DFT results

Rb6IBr2Cl3 (#12); HSE06; calculated smallest direct gap: 5.01 eV; calculated band gap with SOC: 4.80 eV; calculated smallest direct gap including spin–orbit coupling (SOC): 4.80 eV
Mg2Cd3TeS4 (#119), tellurium on the sulfur site (TeS), Wyckoff 4f, x = 0, y = 0.5, z = 0.64, most favourable chemical potentials for this defect; r²SCAN+rVV10 with HSE06 band edges; formation energy with the Fermi level at midgap: 0.49 eV
CaCuGe3 (#10); r²SCAN; interband ε_2 averaged over 800–2500 nm: 32
clinocervantite (SbO2); r²SCAN; electronic part of the relative permittivity (ε_el): 4.79; ε_ionic: 14.7; refractive index (RI): 2.19; double refraction: 0.163; R (below E_g): 0.139; optical polarizability: 5.15 Å³ per formula unit; vs experiment: SbO2 (cervantite, Pna21): refractive index 2 (at 589 nm, single value listed)